r2SCAN meta-GGA run on KGaO2 (space group No. 61) finished: hole self-trapping energy = 0.77 eV, single-particle level of the hole polaron measured from the VBM = 1.98 eV